First-principles data

When Ni (space group Pm-3n) is calculated with r2SCAN+rVV10, the net spin moment is 0.7 μB/atom. Experimentally, Ni (Fm-3m) has a saturation moment per atom of 0.606 μB (at absolute zero).
We ran DFT-r2SCAN on Na2Cu2MnS4 (space group C2/m, #12) and found that its net spin moment is 0.0 μB/atom.
When Co2Rh3Ge3 (space group Pbam, #55) is calculated with DFT-r2SCAN, the net spin moment is 0.0 μB/atom.
When Fe2Co2Al3Si (space group P4/mmm, #123) is calculated with MS-PBEl, the net spin moment is 0.2 μB/atom.